[PET-OMat-S (machine-learned potential)] intermetallic Y2RuFeZn (Imm2, #44): volume of the conventional unit cell (10 atoms) = 193.0 Å³
[OFR2] intermetallic Mo3Rh4Ir (Cmm2, #35): conventional cell volume = 228.8 Å³, number of atoms in the cell = 16, volume per atom = 14.30 Å³
[r2SCAN+rVV10] RhI3 (rhodium iodide) (C2/m, #12): unit cell volume = 520.8 Å³, number of atoms in the cell = 16, volume per atom = 32.55 Å³
[SCAN] Ca6 Ge1 N2 Si1 (Fm-3m, #225): cell volume V = 877.9 Å³, number of atoms in the cell = 40
[r2SCAN+rVV10] As2 Cd3 Mn3 Te3 (Imm2, #44): unit cell volume (Z = 2) = 615.8 Å³
[r2SCAN+D4] P3N5H4Br6 (Cm): cell volume (Z = 2) = 734.8 Å³, volume per atom = 20.41 Å³
[HSE06] RbScTe2 (rubidium scandium telluride) (P63/mmc, #194): conventional cell volume = 273.5 Å³, number of atoms in the cell = 8
[r²SCAN] Ba2Ti2O5 (barium titanium oxide) (P4/mmm, #123): unit-cell volume (9 atoms) = 129.0 Å³, volume per atom = 14.33 Å³
[B3LYP] KAg11V4O16 (potassium silver vanadium oxide) (Pbca, #61): volume of the conventional unit cell = 2043 Å³, number of formula units Z = 4
[PET-OMAD-S (machine-learned potential)] Bi2 S2 Sn1 Te2 (I-4m2, #119): unit-cell volume (Z = 2) = 400.3 Å³
[PET-OMat-S (machine-learned potential)] As4 Ga5 In1 P2 (Pm, #6): unit cell volume (12 atoms) = 284.6 Å³
[PET-MAD-S 1.6 (machine-learned potential)] intermetallic Mg3Au2In (P4/mmm, #123): cell volume (Z = 1) = 115.3 Å³
[PBE] TiNbN2 (titanium niobium nitride) (P2/m, #10): volume of the conventional unit cell (Z = 3) = 122.3 Å³
[MACE-MPA-0 (machine-learned potential)] As3 Hf2 S1 (P4mm, #99): conventional cell volume (6 atoms) = 111.9 Å³
[r²SCAN] anyuiite (AuPb2): cell volume V (12 atoms) = 314.4 Å³
[r²SCAN] HfTiNiSi3 (hafnium titanium nickel silicide) (Amm2, #38): cell volume V (Z = 2) = 178.0 Å³
[HSE06] Cu2 Ge1 S2 Te1 (Imm2, #44): volume of the unit cell (12 atoms) = 255.0 Å³
[r2SCAN+D3(BJ)-ATM] CaSe2 (calcium selenide) (C2/c, #15): volume of the unit cell = 304.8 Å³, number of atoms in the cell = 12, volume per atom = 25.40 Å³
[r²SCAN] Ba6 Co1 Cu7 O24 Sr2 (Pmm2, #25): cell volume V (Z = 2) = 978.4 Å³, volume per atom = 12.23 Å³
[PBEsol] intermetallic Ag4InSn (Amm2, #38): conventional cell volume = 224.0 Å³, number of formula units Z = 2
[r²SCAN] La4AuC (C2/c): cell volume = 705.8 Å³, number of formula units Z = 4
[r2SCAN+SOC] Hg3 Se3 Te1 Zn1 (Pm, #6): cell volume V = 231.6 Å³, number of formula units Z = 1
[PBE+D3(BJ)] Ta2PdSe6 (tantalum palladium selenide) (C2/m, #12): unit cell volume (Z = 2) = 384.7 Å³, volume per atom = 21.37 Å³
[r²SCAN] Rh2Si3Bi (P21/m): unit cell volume = 1305 Å³, number of formula units Z = 12
[PBEsol+U] tetragonal BaTiO3 (P4mm): unit-cell volume (5 atoms) = 63.80 Å³
[PET-OMAD-S (machine-learned potential)] NaInSi (P4/nmm): unit cell volume = 146.4 Å³, number of atoms in the cell = 6
[r2SCAN+rVV10] 3R-WSe2 (R3m, #160): unit-cell volume (hexagonal axes) = 187.3 Å³, number of atoms in the cell = 9, volume per atom = 20.81 Å³
[r2SCAN+rVV10] Na2TiSnCl8 (sodium titanium tin chloride) (P2/m, #10): volume of the conventional unit cell = 303.7 Å³, number of atoms in the cell = 12, volume per atom = 25.31 Å³
[r²SCAN] Sr3SiO4S (Pnma): cell volume V = 671.0 Å³, number of formula units Z = 4
[MACE-MPA-0 (machine-learned potential)] Er1 H1 O1 (F-43m, #216): cell volume V = 136.9 Å³, number of formula units Z = 4
[PET-MAD-S 1.6 (machine-learned potential)] Bi1 Na2 Se2 Te2 Y1 (P2/m, #10): volume of the conventional unit cell = 237.0 Å³, number of formula units Z = 1
[r²SCAN] Ti (Fm-3m): unit-cell volume = 69.42 Å³, number of atoms in the cell = 4, volume per atom = 17.35 Å³